First-principles data

chalcopyrite CdSiSb2, In-on-Cd substitution, under the most favorable growth conditions for the defect
functional: r²SCAN+rVV10 with HSE06 band edges
formation energy with Fermi level at valence band top (charge +1): 0.01 eV
formation energy with Fermi level at valence band top (charge 0): 0.94 eV
formation energy with Fermi level at valence band top (charge -1): 2.25 eV

calcium zinc oxysulfide (CaZnOS) (P6_3mc), vacant O site, under the most favorable growth conditions for the defect
functional: r²SCAN with HSE06 band edges
remark: further charges may be stable
formation energy with Fermi level at valence band top (charge +2): -1.54 eV
formation energy with Fermi level at valence band top (charge +1): -0.14 eV
formation energy with Fermi level at valence band top (charge 0): 1.64 eV

Bi2MgO5 (Pbca), vacant Mg site, in equilibrium with the host's decomposition products
functional: r²SCAN with HSE06 band edges
remark: further charges may be stable
formation energy with Fermi level at valence band top (charge +3): 0.05 eV
formation energy with Fermi level at valence band top (charge +2): 1.01 eV
formation energy with Fermi level at valence band top (charge +1): 2.09 eV
formation energy with Fermi level at valence band top (charge 0): 2.67 eV
formation energy with Fermi level at valence band top (charge -1): 3.79 eV
formation energy with Fermi level at valence band top (charge -2): 4.86 eV

wurtzite beryllium selenide (P6_3mc), Al-on-Be substitution, under the most favorable growth conditions for the defect
functional: r²SCAN with HSE06 band edges
formation energy with Fermi level at valence band top (charge +1): -1.30 eV
formation energy with Fermi level at valence band top (charge -1): 5.54 eV

Sc2Se2S (C2/m), N-on-Se substitution, under the most favorable growth conditions for the defect
functional: r²SCAN with HSE06 band edges
formation energy with Fermi level at valence band top (charge 0): 2.25 eV
formation energy with Fermi level at valence band top (charge -1): 2.27 eV

In2Se2S (I4_1md), Mg-on-In substitution, under the most favorable growth conditions for the defect
functional: r²SCAN+rVV10 with HSE06 band edges
remark: further charges may be stable
formation energy with Fermi level at valence band top (charge +1): 1.69 eV
formation energy with Fermi level at valence band top (charge 0): 1.39 eV
formation energy with Fermi level at valence band top (charge -1): 2.13 eV

YAM (YAM), N-on-O substitution, 4e (0.11, 0.74, 0.54), under optimal growth conditions for forming this defect
functional: r²SCAN with HSE06 band edges
formation energy with Fermi level at valence band top (charge +3): -2.49 eV
formation energy with Fermi level at valence band top (charge +2): -1.62 eV
formation energy with Fermi level at valence band top (charge 0): 2.34 eV
formation energy with Fermi level at valence band top (charge -1): 4.80 eV

ZnSe2O5 (Pbcn), Mg on Zn's site, in equilibrium with the phases into which the crystal would decompose
functional: r²SCAN with HSE06 band edges
formation energy with Fermi level at valence band top (charge 0): -0.08 eV

ordered Cd0.5Zn0.5Te (I-42d), Te on the Cd site, under the most favorable growth conditions for the defect
functional: r²SCAN+rVV10 with HSE06 band edges
formation energy with Fermi level at valence band top (charge +2): 0.97 eV
formation energy with Fermi level at valence band top (charge +1): 1.05 eV
formation energy with Fermi level at valence band top (charge 0): 1.51 eV
formation energy with Fermi level at valence band top (charge -1): 2.86 eV
formation energy with Fermi level at valence band top (charge -2): 4.34 eV

W2MoSe2S4 (P-6m2), vacant Se site, under the most favorable growth conditions for the defect
functional: r²SCAN+rVV10 with HSE06 band edges
formation energy with Fermi level at valence band top (charge 0): 1.54 eV
formation energy with Fermi level at valence band top (charge -1): 2.86 eV

ordered Ga0.75Al0.25N (Cm), C-on-N substitution, 2a position (0.44, 0, 0.77), optimal growth conditions for forming this defect
functional: r²SCAN with HSE06 band edges
formation energy with Fermi level at valence band top (charge 0): 2.63 eV
formation energy with Fermi level at valence band top (charge -1): 3.85 eV

Sr3Si2As4 (C2/c), O-on-As substitution, 8f site at (0.24, 0.43, 0.25), most favorable growth conditions for the defect
functional: r²SCAN+rVV10 with HSE06 band edges
formation energy with Fermi level at valence band top (charge +1): 0.72 eV
formation energy with Fermi level at valence band top (charge 0): 2.18 eV
formation energy with Fermi level at valence band top (charge -1): 3.99 eV

Li2O (Pnma), Li vacancy, site 4c at 0.01 0.25 0.16, in the growth that favours it most
functional: r²SCAN with HSE06 band edges
remark: further charges may be stable
formation energy with Fermi level at valence band top (charge 0): 0.78 eV
formation energy with Fermi level at valence band top (charge -1): 2.10 eV

MgB7 (Imma), C on B's site, site 8h at 0 0.14 0.38, in the growth that favours it most
functional: r²SCAN with HSE06 band edges
formation energy with Fermi level at valence band top (charge +1): -0.73 eV
formation energy with Fermi level at valence band top (charge 0): 1.39 eV

CoSbS3 (Pnma), Sb on the S site, 4c site (0.5, 0.25, 0.6), most favorable growth conditions for this defect
functional: r²SCAN with HSE06 band edges
remark: further charges may be stable
formation energy with Fermi level at valence band top (charge -1): 2.47 eV

Cu3VTe3S (R3m), Mg-on-Cu substitution, under the most favorable growth conditions for the defect
functional: r²SCAN with HSE06 band edges
remark: further charges may be stable
formation energy with Fermi level at valence band top (charge +1): 1.30 eV
formation energy with Fermi level at valence band top (charge 0): 1.59 eV